Computed values

ZnS2 (Pa-3), wavelength: 193 / HSE06 / HSE06 refractive index at 193 nm: 3.06 / birefringence at 193 nm from the HSE06 band structure: 0.000